DFT results

| compound | space group | case | method | remark | result |
|---|---|---|---|---|---|
| tetragonal Au2RhIn intermetallic | P4/mmm | - | r²SCAN | - | energy above hull (E_hull) 17 meV/atom; E_coh 3.91 eV/atom; density of states at the Fermi level 0.22 per eV per atom; bare Sommerfeld coefficient 2.08 mJ/(mol K²); mass density 14.92 g/cc; SOC-corrected formation energy -0.252 eV/atom |
| tetragonal TiWFe4Al2 intermetallic | P4/mmm | - | r2SCAN, harmonic, at constant volume | - | lattice specific heat at 298 K in the harmonic approximation (r2SCAN) 171.2 J/(mol K) |
| cubic calcium lead fluoride Ca3PbF8 | Pm-3m | - | r²SCAN | - | average linear thermal expansion coefficient at 300 K 17.57 ×10⁻⁶ K⁻¹; macroscopic Grüneisen parameter at 300 K 1.788; isobaric heat capacity at 300 K 274.8 J/(mol K); S_298.15 307.7 J/(mol K) |
| cubic Sr2AuBi intermetallic | Fm-3m | - | r2SCAN+rVV10 | - | vib. entropy (50 K) 55.6 J/(mol K); vib. entropy (100 K) 110.8 J/(mol K); vib. entropy (200 K) 175.6 J/(mol K); vib. entropy (298 K) 214.8 J/(mol K); vib. entropy (600 K) 284.0 J/(mol K); vib. entropy (1000 K) 334.8 J/(mol K) |
| InZrSe2 | C2/m | - | r2SCAN+rVV10 | - | energy above hull (E_hull) 74 meV/atom; E_coh 4.61 eV/atom; density of states at the Fermi level 0.48 per eV per atom; bare Sommerfeld coefficient 4.56 mJ/(mol K²); mass density 5.80 g/cc |
| orthorhombic hafnium cobalt silicide HfCoSi | Pnma | strained +1.8% in shear between [001] and [100] | PBEsol+DMFT | - | γel 5.913 mJ/(mol K²) |
| tetragonal mercury cadmium sulfide HgCd2S3 | I-4m2 | - | r²SCAN | - | lowest Γ-point phonon frequency excluding acoustic modes (imaginary reported as negative) 29.50 1/cm; average linear thermal expansion coefficient at 300 K 3.410 ×10⁻⁶ K⁻¹; macroscopic Grüneisen parameter at 300 K 0.409; isobaric heat capacity at 300 K 139.86 J/(mol K); S_298.15 234.48 J/(mol K) |
| tetragonal MnAu3Zn4 intermetallic | I4/mmm | - | r²SCAN | - | energy above hull (E_hull) 28 meV/atom; E_coh 2.63 eV/atom; density of states at the Fermi level 0.22 per eV per atom; bare Sommerfeld coefficient 4.08 mJ/(mol K²); mass density 12.24 g/cc; SOC-corrected formation energy -0.216 eV/atom |
| rhombohedral mercury manganese telluride HgMnTe2 | R3m | - | r2SCAN+rVV10 | - | vib. entropy (50 K) 54.8 J/(mol K); vib. entropy (100 K) 104.0 J/(mol K); vib. entropy (200 K) 165.6 J/(mol K); vib. entropy (298 K) 204.0 J/(mol K); vib. entropy (600 K) 272.4 J/(mol K); vib. entropy (1000 K) 323.2 J/(mol K) |
| amorphous 75.8HfO2·9.9Al2O3·14.3TiO2 | - | - | r2SCAN+rVV10 | a learned potential made the glass | S_vib at T = 300 K 2.25 k_B per atom; energy of zero-point motion 72.2 meV/atom |
| NbMn8Fe3 | P3m1 | - | PBEsol+DMFT | - | γel 51.82 mJ/(mol K²) |
| RhPdSi | F-43m | - | r²SCAN | - | energy above hull (E_hull) 0.0 meV/atom; E_coh 5.49 eV/atom; density of states at the Fermi level 0.39 per eV per atom; bare Sommerfeld coefficient 2.76 mJ/(mol K²); mass density 8.92 g/cc |
| Na6CoS4 | P63mc | - | r²SCAN | - | CV,m at 50 K 68 J/(mol K); CV,m at 100 K 167 J/(mol K); CV,m at 200 K 238 J/(mol K); CV,m at 298 K 256 J/(mol K); CV,m at 600 K 270 J/(mol K); CV,m at 1000 K 273 J/(mol K) |
| orthorhombic strontium gallium oxide Sr6Ga3O | Cmc2_1 | - | r²SCAN | - | energy above hull (E_hull) 112 meV/atom; E_coh 3.01 eV/atom; density of states at the Fermi level 0.34 per eV per atom; bare Sommerfeld coefficient 8.1 mJ/(mol K²); mass density 3.57 g/cc |
| orthorhombic barium copper oxide BaCu2O3 | Cmmm | - | r²SCAN | - | mass density at 300 K 5.72 g/cc; static-lattice bulk modulus 85 GPa; bulk modulus (0 K) 83 GPa; bulk modulus (300 K) 81 GPa; constant-pressure heat capacity at 300 K 128.4 J/(mol K); specific heat (300 K) 0.411 J g⁻¹ K⁻¹ |
| hexagonal LiClO4·3H2O | P6_3mc | - | r2SCAN+rVV10 | - | CV,m at 50 K 40 J/(mol K); CV,m at 100 K 90 J/(mol K); CV,m at 200 K 164 J/(mol K); CV,m at 298 K 210 J/(mol K); CV,m at 600 K 274 J/(mol K); CV,m at 1000 K 309 J/(mol K) |
| tetragonal BaCu2Sn2 intermetallic | I4/mmm | - | r²SCAN | - | energy above hull (E_hull) 56 meV/atom; E_coh 3.63 eV/atom; density of states at the Fermi level 0.38 per eV per atom; bare Sommerfeld coefficient 4.40 mJ/(mol K²); mass density 6.97 g/cc; SOC-corrected formation energy -0.363 eV/atom |
| monoclinic magnesium ruthenium tin oxide MgRuSn2O6 | C2/m | - | PBEsol+DMFT | - | γel 29.40 mJ/(mol K²) |
| tetragonal Co4Zn intermetallic | I4/m | (1 1 0)-oriented surface, film 3.9 angstroms in thickness | PBEsol+DMFT | - | γel 236.00 mJ/(mol K²) |
| tetragonal hafnium palladium germanide HfPd5Ge | P4/mmm | - | r²SCAN | - | energy above hull (E_hull) 0.0 meV/atom; E_coh 5.13 eV/atom; density of states at the Fermi level 0.20 per eV per atom; bare Sommerfeld coefficient 3.22 mJ/(mol K²); mass density 11.61 g/cc; SOC-corrected formation energy -0.738 eV/atom |
| monoclinic Sc8MnZn2 intermetallic | C2/m | - | r²SCAN | - | energy above hull (E_hull) 61 meV/atom; E_coh 3.61 eV/atom; density of states at the Fermi level 0.64 per eV per atom; bare Sommerfeld coefficient 16.6 mJ/(mol K²); mass density 3.84 g/cc |
| barium vanadium sulfide BaVS3 | - | (110) thin film, approx. thickness 11 Å, O instead of the outermost S | PBEsol+DMFT | - | γel 24.090 mJ/(mol K²) |
| Y6BiAs2Se3 | C2/m | - | r2SCAN+rVV10 | - | energy above hull (E_hull) 30 meV/atom; E_coh 5.41 eV/atom; density of states at the Fermi level 0.34 per eV per atom; bare Sommerfeld coefficient 9.7 mJ/(mol K²); mass density 6.20 g/cc; SOC-corrected formation energy -1.839 eV/atom |
| tetragonal SrThP2S8 | P4_2/mbc | - | r2SCAN+rVV10 | - | vib. entropy (50 K) 42 J/(mol K); vib. entropy (100 K) 118 J/(mol K); vib. entropy (200 K) 248 J/(mol K); vib. entropy (298 K) 344 J/(mol K); vib. entropy (600 K) 538 J/(mol K); vib. entropy (1000 K) 686 J/(mol K) |
| tetragonal MoAl intermetallic | P4/nmm | (1 0 0)-oriented surface, film 4.8 angstroms in thickness | PBEsol+DMFT | - | γel 4.478 mJ/(mol K²) |
| orthorhombic ruthenium silicide RuSi | Immm | - | PBEsol+DMFT | - | γel 2.234 mJ/(mol K²) |
| orthorhombic Y2Co2Ag intermetallic | Cmmm | - | r²SCAN | - | energy above hull (E_hull) 46 meV/atom; E_coh 4.28 eV/atom; density of states at the Fermi level 0.38 per eV per atom; bare Sommerfeld coefficient 4.45 mJ/(mol K²); mass density 6.67 g/cc |
| VCrFe | P4/nmm | - | PBEsol+DMFT | - | γel 23.403 mJ/(mol K²) |
| orthorhombic strontium copper oxide Sr2CuO3 | Immm | - | r²SCAN | - | vib. entropy (50 K) 7.8 J/(mol K); vib. entropy (100 K) 36.6 J/(mol K); vib. entropy (200 K) 97.2 J/(mol K); vib. entropy (298 K) 145.2 J/(mol K); vib. entropy (600 K) 241.2 J/(mol K); vib. entropy (1000 K) 315.6 J/(mol K) |
| tetragonal PdAgAuIn intermetallic | I-4m2 | - | r²SCAN | - | energy above hull (E_hull) 33 meV/atom; E_coh 3.49 eV/atom; density of states at the Fermi level 0.35 per eV per atom; bare Sommerfeld coefficient 3.28 mJ/(mol K²); mass density 12.55 g/cc; SOC-corrected formation energy -0.295 eV/atom |
| trigonal sodium uranium fluoride Na2UF6 | P-3 | - | harmonic phonons (r2SCAN+U, with PBEsol+U's Born charges) | - | vibrational contribution to the entropy at T = 298 K from r2SCAN with a Hubbard U correction 243.9 J/(mol K); CV at 298 K (harmonic, r²SCAN+U) 198.9 J/(mol K); min ωph(q) over cell-doubling q (r2SCAN+U, < 0 if imaginary) 33 1/cm; ratio of upper to lower edge of the lowest phonon band gap (r2SCAN+U, 1 if no gap) 1.07; highest Γ-point phonon frequency without LO-TO splitting (r2SCAN+U) 498 1/cm; largest imaginary phonon frequency (r2SCAN+U, reported as negative, 0 if none) 0 1/cm |
| orthorhombic TaNi3 intermetallic | Pmmn | - | PBEsol+DMFT | - | γel 6.600 mJ/(mol K²) |